Computed values

Compound & Space group & Functional & Magnetic moment [μB per formula unit] \\
\hline
CdHf$_{2}$ & I4/mmm, No. 139 & r²SCAN & 0.00 \\